Computed values

At the MACE-MPA-0 (machine-learned potential) level, tetragonal Ba2Sr2InGa3Al4 (space group I4mm, no. 107) (+4.5% shear deformation between [110] and [001]) shows a strain energy E_s of 3.562 meV/atom and a shear stress of 0.893 GPa.

According to GGA-PBEsol, rhombohedral Ba3Lu4O9 (space group R32, no. 155) (+5.4% shear deformation between [11-20] and [1-100]) has a strain energy E_s of 8.497 meV/atom and a shear stress of 3.176 GPa.